1. CuAu-ordered CuInS2 (P-4m2), holes: HSE06 + SOC Seebeck coefficient at 900 K (doping 1e+18 per cm³) 726 μV/K, Seebeck coefficient at 900 K (doping 1e+19 per cm³) 541 μV/K, Seebeck coefficient at 900 K (doping 1e+20 per cm³) 345 μV/K, Seebeck coefficient at 900 K (doping 1e+21 per cm³) 162 μV/K
2. orthorhombic Ba1 Ca1 P2 Zn1 (Cmc2_1, #36), holes: r2SCAN + SOC (remark: The undoped crystal's own electrons and holes change the coefficient by 10 μV/K or more up to 10¹⁸ per cm³ at 900 K, and the second set's often at heavier doping and lower temperature too. Those values hang on the gap, and on giving electrons and holes the same relaxation time. r2SCAN usually makes a gap too narrow. HSE06 gives these bands a gap of 1.18 eV) Seebeck coefficient at 900 K (doping 1e+18 per cm³) 439 μV/K, Seebeck coefficient at 900 K (doping 1e+19 per cm³) 466 μV/K, Seebeck coefficient at 900 K (doping 1e+20 per cm³) 275 μV/K, Seebeck coefficient at 900 K (doping 1e+21 per cm³) 106 μV/K
3. BaSrMgAs2 (Cmc21), electrons: HSE06 + SOC Seebeck coefficient at 900 K (doping 1e+18 per cm³) -544 μV/K, Seebeck coefficient at 900 K (doping 1e+19 per cm³) -348 μV/K, Seebeck coefficient at 900 K (doping 1e+20 per cm³) -170 μV/K, Seebeck coefficient at 900 K (doping 1e+21 per cm³) -82 μV/K
4. perovskite YGaO3, n-type conduction: r2SCAN + SOC Seebeck coefficient at 900 K (doping 1e+18 per cm³) -542 μV/K, Seebeck coefficient at 900 K (doping 1e+19 per cm³) -346 μV/K, Seebeck coefficient at 900 K (doping 1e+20 per cm³) -163 μV/K